Computed values

r2SCAN, at 300 K with vibrations predicts that smithsonite (zinc carbonate) in R-3c has a cell volume (hexagonal axes, Z = 6) of 284.4 Å³.